Simulation summary

Formula & Symmetry & Case & Theory & Remark & Result \\
\hline
PdB & P1 & - & DFT (r2SCAN) & - & ρ$_{calc}$ 8.56 g/cc; decomposition energy (negative if stable) 67 meV/atom; E$_{coh}$ per atom 5.29 eV atom⁻¹; DOS at the Fermi level 0.22 per eV per atom \\
Zn$_{3}$Se$_{2}$Te & P3m1 & - & DFT-LDA & - & effective mass of electrons 0.09 mₑ \\
K$_4$ZnW$_3$O$_{12}$ & P$\bar{1}$ & - & DFT (r2SCAN) & - & elastic constant C$_{45}$ -1.4 GPa; elastic constant C$_{46}$ 1.4 GPa; elastic constant C$_{56}$ 1.4 GPa \\
Cd3Hg2SSe4 & R3m & +1% uniaxial strain along [0001] & hybrid DFT (HSE06) & - & calculated min. direct gap 0.562 eV \\
Re$_{2}$Rb$_{3}$OBr$_{10}$ & I4/mmm & - & r²SCAN+rVV10 shifted to the HSE06 gap & - & calculated offset of the absorption onset above the band gap 0.06 eV; absorption threshold for vertical transitions at α = 10 μm⁻¹ 1.37 eV \\
BaP4O11 & P21/c & - & DFT (r2SCAN) & - & largest phonon frequency in the Brillouin zone 1381 1/cm; ω$_{LO}$,max at Γ 1380 1/cm; ⟨ω$_{ph}$⟩ 521 1/cm; equivalent Debye temperature for the first phonon frequency moment 1000 K; max. phononic bandgap width 133 1/cm; energy of zero-point lattice vibrations 97.0 meV/atom \\
SnCdAsP & I2$_{1}$2$_{1}$2$_{1}$ & (013) surface plane & r²SCAN+rVV10 & - & E$_{vac}$ − E$_{VBM}$ 5.01 eV \\
AlFe$_{5}$Hf$_{4}$ & P4/mmm & - & DFT (r2SCAN) & - & dip position in the reflection spectrum 450 nm; minimum reflectance of the dip 48 % \\
ErLaS$_{3}$ & P2$_{1}$/m & - & r²SCAN shifted to the HSE06 gap & - & 589 nm index of refraction with vibration direction nearly normal to (001) 2.74; real part of the refractive index for E ∥ b at 589 nm 2.75; RI at 589 nm (vibration direction 7° from a) 2.77 \\
Rb3Y2US6 & C2/m & - & r²SCAN+rVV10 & - & unsigned on-site spin magnetic moment (U, w/ SOC) 2.45 Bohr magnetons; net spin moment μ$_{S}$ from a spin-orbit calculation 2.88 μB per formula unit \\
InGaTe2 & P3m1 & -1.2% biaxial strain in the (0001) plane & PET-OMat-S+D3(BJ) (machine-learned potential) & - & lowest q = 0 optical phonon frequency ν$_{opt}$ (minus sign if imaginary) 19.69 1/cm \\
Zn$_{20}$Co$_{2}$Zr & Fd$\bar{3}$m & - & DFT (r2SCAN) & - & Zr 4d orbital occupancy per atom 4.1; centre of gravity of the occupied Zr 4d states with respect to the Fermi energy -1.93 eV; Co 3d orbital occupancy per atom 8.3; centre of gravity of the occupied Co 3d states with respect to the Fermi energy -1.65 eV; Zn 3d orbital occupancy per atom 10; centre of gravity of the occupied Zn 3d states with respect to the Fermi energy -7.69 eV \\
Co$_{2}$Ca$_{2}$GeC & Immm & - & DFT (r2SCAN) & - & Co 3d orbital occupancy per atom 8.0; centre of gravity of the occupied Co 3d states with respect to the Fermi energy -1.92 eV; Ge 4s orbital occupancy per atom 1.6; centre of gravity of the occupied Ge 4s states with respect to the Fermi energy -9.00 eV; Ge 4p orbital occupancy per atom 3.5; centre of gravity of the occupied Ge 4p states with respect to the Fermi energy -2.96 eV \\
InRu$_{2}$P & Pmmn & - & DFT (r2SCAN) & - & lightness in the CIE L*a*b* color space 71; a* coordinate in CIELAB color space 1; color parameter b* -4; chroma in the CIE L*a*b* colour space 4 \\
Ti3TaC4 & Cmmm & - & DFT (r2SCAN) & - & elastic constant C$_{44}$ 210 GPa; elastic constant C$_{55}$ 223 GPa; elastic constant C$_{66}$ 209 GPa \\
Cu$_{2}$Pt$_{4}$Pd$_{3}$ & C2/m & - & DFT (r2SCAN) & - & calculated band gap including spin-orbit coupling 0.00 eV \\
Sn$_{2}$Ag$_{2}$Sr$_{2}$Ba & R$\bar{3}$m & - & DFT (r2SCAN) & - & opaque-surface solar absorptance α$_{sol}$ 55 %; light transmittance τ$_{v}$ of a 10 nm layer 25 %; energy width ΔE of the hyperbolic window 0.00 eV; interband ε$_{2}$ averaged over 800–2500 nm 6.6 \\
silicon(111)–Sc$_{3}$Si$_{5}$ interface, with N segregated at the interface & - & - & r²SCAN with HSE06 band edges & this method failed its lab check & Schottky barrier height for electrons 0.21 eV; Schottky barrier height for holes 0.91 eV \\
Al$_{2}$ZnGeO$_{6}$ & P$\bar{3}$m1 & - & PBEsol+D3 & doubtful: it includes the strain energy of another functional's geometry & enthalpy of formation -2.22 eV atom⁻¹ \\
AlFeNb & Imma & - & DFT (r2SCAN) & - & average volume per atom 14.5 Å³/atom \\
Fe7Nb(PO4)12 & P1 & - & r²SCAN+U & - & volume magnetization μ$_{0M}$ 0.044 T; spin polarisation at the Fermi level 42 % \\
GaAsSb (Sb content 56.25%)/Al$_{0.375}$Ga$_{0.625}$As$_{0.5625}$Sb$_{0.4375}$ heterojunction, strained to InP (001) & - & - & HSE06 + spin-orbit coupling & - & conduction band discontinuity ΔE$_{c}$ (positive if higher in Al$_{0.375}$Ga$_{0.625}$As$_{0.5625}$Sb$_{0.4375}$) 0.253 eV; valence band discontinuity ΔE$_{v}$ (positive if higher in GaAs$_{0.4375}$Sb$_{0.5625}$) 0.271 eV; calculated E$_{g}$(GaAs$_{0.4375}$Sb$_{0.5625}$) 0.693 eV; calculated E$_{g}$(Al$_{0.375}$Ga$_{0.625}$As$_{0.5625}$Sb$_{0.4375}$) 1.216 eV \\
56SiO$_{2}$·39MgO·5TiO$_{2}$ glass & - & - & r²SCAN+rVV10 & a learned potential made the glass & volumetric mass density 2.758 g/cc; elastic modulus 89.526 GPa; average cation CN 4.364; average distance between bonded atoms 1.812 Å; ΔE$_{form}$ -2.990 eV atom⁻¹ \\
V$_{3}$P$_{6}$O$_{20}$ & C222$_{1}$ & - & r²SCAN+U shifted to the HSE06 gap & - & refractive index at 589 nm for light polarized along a 3.10; real part of the refractive index for E ∥ b at 589 nm 1.76; refractive index n$_{c}$ at 589 nm 1.81 \\